Calculated properties

compound & space group & theory & result \\
\hline
W2S3Se & Cm & GFN1-xTB (tight binding) & volume of the unit cell 207.9 Å³; number of formula units Z 2; volume per atom 17.33 Å³ \\
KTiS2 & R3m & r²SCAN+D3(BJ) & unit cell volume (hexagonal axes, 12 atoms) 241.6 Å³ \\
As2S2Se & R3m & r²SCAN+D3(BJ) & volume of the unit cell (hexagonal axes, Z = 3) 315.2 Å³; volume per atom 21.02 Å³ \\
MgTi2O4 & Cmcm & PBEsol & conventional cell volume 269.8 Å³; number of atoms in the cell 28 \\
AlTa3N4 & P63/mmc & r2SCAN & conventional cell volume (Z = 2) 160.3 Å³; volume per atom 10.02 Å³ \\
LiNbTe2 & P6_3/mmc & r2SCAN & unit cell volume 183.6 Å³; number of atoms in the cell 8 \\
Cu2ZnGeS2Te2 & C2 & r2SCAN & unit cell volume (Z = 2) 360.3 Å³ \\
KNiFeF6 & Imma & r²SCAN+U & unit cell volume (Z = 4) 543.6 Å³ \\
NbFeP & F-43m & PBEsol & unit-cell volume 166.4 Å³; number of formula units Z 4 \\
ZrFe2Cu & R3m & r2SCAN & unit cell volume (hexagonal axes, 180 atoms) 2549 Å³ \\
Ca3PBr2Cl & P4/mmm & mBEEF & conventional cell volume (7 atoms) 201.7 Å³ \\
Ta6CN2 & P312 & PBE & unit cell volume (9 atoms) 122.3 Å³ \\
NiAg5 & Cmmm & PBEsol & volume of the conventional unit cell 186.8 Å³; number of formula units Z 2 \\
B20 cobalt monogermanide & - & PBEsol & unit cell volume (8 atoms) 95.79 Å³ \\
NaSnN & P6_3mc & PBEsol+D3(BJ) & unit-cell volume 101.2 Å³; number of atoms in the cell 6 \\
Ti8Ge15OsO48 & P1 & HSE06 & unit cell volume (72 atoms) 931.0 Å³ \\